Calculated properties

Within r2SCAN, LiScSnF$_{6}$ (P312, No. 149) is found to have a unit cell volume of 125.7 Å³ and a number of formula units Z of 1. Within r²SCAN+rVV10, TlCoO$_{2}$ (I-42d, No. 122) is found to have a volume of the unit cell (Z = 4) of 243.7 Å³. Within PBE0, Y$_{2}$BiO$_{3}$Cl$_{3}$ (P2$_{1}$/m, No. 11) is found to have a conventional cell volume (Z = 2) of 366.1 Å³. Within PET-MAD-S 1.6 (machine-learned potential), Fr2Tl3InCl6 (Amm2) is found to have a unit-cell volume of 892.3 Å³, a number of formula units Z of 2 and a volume per atom of 37.18 Å³. La$_{6}$NiSn$_{2}$ (Fm-3m, No. 225) was studied in PET-OMat-S (machine-learned potential), where its unit cell volume equals 1129 Å³ and its number of formula units Z equals 4. Mg$_{2}$HgZn$_{3}$Se$_{6}$ (P3m1, No. 156) was studied in HSE06, where its unit cell volume equals 302.9 Å³ and its number of formula units Z equals 1. Within rev-vdW-DF2, scandium dichloride (Fm-3m, No. 225) is found to have a volume of the conventional unit cell of 253.5 Å³ and a number of formula units Z of 4. low cristobalite (silica) was studied in non-SCC DFTB (tight binding), where its unit cell volume equals 162.3 Å³ and its number of atoms in the cell equals 12. Within r2SCAN, KHgAs (P63/mmc) is found to have a unit cell volume (6 atoms) of 179.2 Å³. Within r²SCAN+rVV10, La3Sb2Te (P-3m1) is found to have a volume of the conventional unit cell (Z = 1) of 206.9 Å³. SnSi3Ge4 (P-43m) was studied in PBE, where its unit cell volume equals 189.9 Å³, its number of formula units Z equals 1 and its volume per atom equals 23.74 Å³. Within PET-OMat-S+D3(BJ) (machine-learned potential), Sr$_{2}$CeSnO$_{6}$ (P4/mmm, No. 123) is found to have a unit-cell volume (Z = 1) of 153.3 Å³. Within r2SCAN, Ni$_{6}$GaGe$_{2}$ (P-62m, No. 189) is found to have a volume of the conventional unit cell (9 atoms) of 104.0 Å³. In$_{3}$VO$_{4}$ (Imm2, No. 44) was studied in PBEsol, where its cell volume V (Z = 2) equals 286.4 Å³. InAl$_{2}$AsSb$_{2}$ (P3m1, No. 156) was studied in LDA, where its cell volume V (Z = 1) equals 168.3 Å³. Within rigid-ion Morse (force field), Ti$_{3}$SnO$_{8}$ (P2, No. 3) is found to have a cell volume V of 129.1 Å³, a number of atoms in the cell of 12 and a volume per atom of 10.76 Å³. BaCaY$_{2}$O$_{8}$ (Cm, No. 8) was studied in MACE-MPA-0 (machine-learned potential), where its cell volume V equals 373.5 Å³ and its number of atoms in the cell equals 24. Within PBEsol, MgCd$_{2}$PAs (P3m1, No. 156) is found to have a cell volume V of 104.7 Å³ and a number of formula units Z of 1. Within r2SCAN, Mn3Pd (P-4m2) is found to have a unit cell volume of 59.16 Å³ and a number of atoms in the cell of 4. Within PBE, NaCuF4 (P21/c) is found to have a cell volume (12 atoms) of 168.6 Å³. Within r2SCAN, Re$_{2}$AuGa (P4/mmm, No. 123) is found to have a cell volume V of 59.76 Å³ and a number of formula units Z of 1. Within r2SCAN, BaAgCuGeTe$_{4}$ (P3$_{1}$, No. 144) is found to have a conventional cell volume (Z = 3) of 782.9 Å³. Within rVV10, C$_{9}$H$_{7}$N$_{3}$OTe (P-1, No. 2) is found to have a conventional cell volume of 463.5 Å³ and a number of atoms in the cell of 42. BaPtIrGe$_{2}$ (I-4m2, No. 119) was studied in MS0, where its cell volume V (10 atoms) equals 213.8 Å³.